DFT results

r²SCAN with HSE06 band edges run on spinel Sc2ZnS4, sulfur on the zinc site (S(Zn)) (remark: further charges may be stable) finished: (2+/1+) charge transition level above the VBM = 0.19 eV, (2+/1+) charge transition level below the CBM = 1.38 eV, (1+/0) charge transition level above the VBM = 0.42 eV, donor ionization energy (1+/0) = 1.15 eV
rev-vdW-DF2 run on rhombohedral ordered In0.5Ga0.5Se (R3m), aluminum replacing gallium (Al(Ga)) (site 1 of 2), 1 in 8 finished: energy of substitution = -0.39 eV
HSE06 with spin–orbit coupling run on orthorhombic Rb2AgNbS4 (rubidium silver niobium sulfide) (Fddd), electron transport finished: (S²σ/τ)_max at T = 300 K = 14 ×10¹⁰ W/(m K² s), (S²σ/τ)_max at T = 600 K = 17 ×10¹⁰ W/(m K² s), (S²σ/τ)_max at T = 900 K = 17 ×10¹⁰ W/(m K² s)
DFT-r2SCAN run on Ca3Ag2Ga (P4/mmm) finished: elastic tensor component C11 = 59.1 GPa, elastic tensor component C12 = 30.2 GPa, elastic tensor component C13 = 32.9 GPa, elastic tensor component C33 = 59.7 GPa, elastic tensor component C44 = 28.1 GPa, elastic tensor component C66 = 27.1 GPa
r²SCAN with HSE06 band edges run on orthorhombic SbO5As (P2_12_12_1), missing oxygen atom (V(O)), site 4a at 0.19 0.02 0.81 finished: number of unpaired electrons in the +2 charge state = 0.00, number of unpaired electrons in the 0 charge state = 0.00, number of unpaired electrons in the -1 charge state = 1
DFT-r2SCAN run on LaRuAsF (P4/nmm) finished: d ln μ/d ln V of the magnetic moment μ = 3.14, bulk modulus = 114 GPa
DFT-HSE06 run on orthorhombic ScGaAlN3 (scandium gallium aluminum nitride) (Imm2), -2% biaxial strain in the (001) plane finished: calculated minimum direct energy gap = 3.010 eV
r²SCAN with HSE06 band edges run on huntite-type holmium aluminum borate, nitrogen replacing oxygen (N(O)), site 9e at 0.59 0 0.5 (remark: further charges may be stable; 4f levels left out) finished: acceptor ionization energy (0/1-) = 2.90 eV, (0/1-) charge transition level below the CBM = 4.63 eV
r²SCAN+rVV10 shifted to the HSE06 gap run on triclinic C10H10N4O (P-1) finished: RI at 589 nm (vibration direction 19° from a) = 1.54, index of refraction at 589 nm along a principal axis tilted 36° from b = 1.99, index of refraction at 589 nm along a principal axis tilted 56° from b = 2.21
rev-vdW-DF2 run on Sc4S3Te3 (Cm) finished: average distance from the Sc site to its 6 nearest neighbors = 2.773 angstrom
DFT-r2SCAN run on tetragonal Ti3Mn2Cu intermetallic (P4/mmm), (1 0 1) surface, outermost layer TiMn, subsurface TiCu finished: displacement of surface titanium atoms away from the middle of the slab = -0.26 angstrom, displacement of surface manganese atoms away from the middle of the slab = 0.06 angstrom
DFT-r2SCAN run on Sc3MoN4 (P2/c) finished: length of lattice vector a = 5.451 angstrom, b-axis lattice constant = 6.273 angstrom, unit cell dimension c = 5.358 angstrom
r²SCAN+U run on triclinic FeSnF6 (iron tin fluoride) (P-1) (remark: without LO-TO splitting) finished: highest phonon wavenumber at q = 0 (without LO–TO splitting) = 604 cm⁻¹
DFT-r2SCAN run on rhombohedral HgIn intermetallic (R-3m) finished: scattering efficiency per unit path length and solid angle of the strongest Raman peak = 0 ×10⁻⁹ per cm per sr, total Raman efficiency S_tot = 0 ×10⁻⁹ per cm per sr
a learned potential run on amorphous 78SiO2·16.5Sc2O3·5.5Y2O3 finished: mass density = 2.828 g/cm³, number of atoms per unit volume = 71.435 atoms/nm³, ⟨CN_cation⟩ = 4.637
r²SCAN+rVV10 run on monoclinic AlRbP2S7 (C2) finished: ΔE_hull = 0.0 meV per atom, cohesive energy = 3.79 eV/atom, ρ = 2.53 g/cm³
DFT-r2SCAN run on tetragonal perovskite NbSrO3 (I4/mcm) finished: modulus of rigidity (G) = 83 GPa
r²SCAN+U run on tetragonal Ba2YFe3O8 (barium yttrium iron oxide) (P4/mmm) finished: bulk/shear modulus ratio = 1.92, longitudinal wave velocity = 6.38 km s⁻¹, shear wave velocity = 3.53 km s⁻¹, average sound velocity = 3.94 km s⁻¹, Debye characteristic temperature = 498 K, minimum lattice thermal conductivity = 1.4 W/(m K)
DFT-r2SCAN run on orthorhombic CaLaCuSi3 (calcium lanthanum copper silicide) (Fmmm) finished: main component Vzz of the EFG tensor at Ca = -0.95 ×10²¹ V/m², ηQ(Ca) = 0.20, Ca NQCC (absolute value) = 0.937 MHz, highest NQR transition frequency for Ca = 0.200 MHz, main component Vzz of the EFG tensor at La = 1.86 ×10²¹ V/m², ηQ(La) = 0.73
DFT-HSE06 run on zinc blende ZnSe, molybdenum replacing zinc (Mo(Zn)) finished: full width at half maximum of the emission band at 300 K for electron capture at charge +2 = 0.35 eV
r²SCAN+rVV10 run on K3Sc2CrSe6 (C2/m) finished: average atomic basin volume of potassium from Bader analysis = 20.7 Å³, average atomic basin volume of scandium from Bader analysis = 10.8 Å³, average atomic basin volume of chromium from Bader analysis = 11.2 Å³, average atomic basin volume of selenium from Bader analysis = 33.9 Å³
DFT-r2SCAN run on rhombohedral Ca4Ag2Zn intermetallic (R-3m) finished: Ca 3d partial density of states at the Fermi level per eV per Ca atom = 0.91, Ag 4d partial density of states at the Fermi level per eV per Ag atom = 0.034, Zn 3d partial density of states at the Fermi level per eV per Zn atom = 0.005
r²SCAN+rVV10 run on V2CTe2 (P-3m1) finished: reflectance at 450 nm = 48 %, reflectance at 550 nm = 40 %, reflectance at 633 nm = 52 %, reflectance at 650 nm = 52 %
DFT-r2SCAN run on hexagonal LaNi2Cu3 intermetallic (P6/mmm) finished: elastic tensor component C11 = 186 GPa, elastic tensor component C12 = 93.8 GPa, elastic tensor component C13 = 87.5 GPa, elastic tensor component C33 = 227 GPa, elastic tensor component C44 = 56.9 GPa
DFT-r2SCAN run on SnGeSi4 (P3m1) finished: me* = 0.28 m0
DFT-r2SCAN run on AlSbO4 (Cmmm) finished: average on-site harmonic force constant for aluminum = 273 N/m, average on-site harmonic force constant for antimony = 637 N/m, average on-site harmonic force constant for oxygen = 282 N/m
r²SCAN+rVV10 with HSE06 band edges run on hexagonal TaSi2(0001)/orthorhombic Ag5SbS4(110) interface (remark: this method failed a lab check: a barrier's change between two metals on one substrate) finished: Schottky barrier height for electrons = 0.43 eV, Schottky barrier height for holes = 1.05 eV
r²SCAN+rVV10 run on monoclinic Sr2SiTe2S2 (P2_1/m) finished: elastic tensor component C44 = 23.4 GPa, elastic tensor component C55 = 26.1 GPa, elastic tensor component C66 = 17.6 GPa, elastic tensor component C15 = -10.6 GPa, elastic tensor component C25 = 1.4 GPa, elastic tensor component C35 = 9.4 GPa
r²SCAN+U run on triclinic NaCu2UBr8 (sodium copper uranium bromide) (P-1) finished: DOS effective mass md* of the conduction band = 5.8 m0, Nc at 300 K = 3.5e+20 per cm³, splitting between the lowest CB and the next like-spin CB = 1.05 eV, valence-band hole effective mass = 4.1 m0, hole density-of-states effective mass = 4.6 m0, effective DOS Nv (T = 300 K) = 2.5e+20 per cm³
DFT-HSE06 run on tetragonal ordered Ba0.5Sr0.5H2 (P4/mmm) finished: calculated minimum direct energy gap = 2.03 eV, calculated band gap including spin-orbit coupling = 1.70 eV
rev-vdW-DF2 run on tetragonal CaTiPt2Sn intermetallic (I-4m2) finished: V/N = 21.1 A^3/atom
rVV10 run on monoclinic LiCrBr4 (lithium chromium bromide) (P2/m) finished: lowest Γ-point phonon frequency excluding acoustic modes (imaginary reported as negative) = 80.71 cm⁻¹